r2SCAN predicts that Mg3Cd2HgTe6 (space group Cm, #8) (+1.5% strain applied along the [100] axis) has a theoretical smallest direct gap of 1.369 eV.
PBEsol predicts that NaSrCoH6 (space group F-43m) has a theoretical smallest direct gap of 1.857 eV.